When BaAg3AuCd (space group P-6m2, no. 187) is calculated with r2SCAN meta-GGA, the unit cell volume is 139.2 Å³ and the number of atoms in the cell is 6.